{"compound": "trigonal Ga2AsSb", "space_group": "P3m1", "method": "GGA-PBE", "unit cell volume [Å³]": 107.5, "number of atoms in the cell": 4, "volume per atom [Å³]": 26.86}
{"compound": "orthorhombic Sr3TiRu2O9", "space_group": "Cmmm", "method": "SevenNet-0 (machine-learned potential)", "unit cell volume [Å³]": 374.2, "number of formula units Z": 2}
{"compound": "half-Heusler yttrium palladium bismuthide", "method": "DFT-LDA", "volume of the conventional unit cell (Z = 4) [Å³]": 285.0}
{"compound": "tetragonal Sn4Se5", "space_group": "I4/m", "method": "MACE-MPA-0 (machine-learned potential)", "unit-cell volume (18 atoms) [Å³]": 501.6}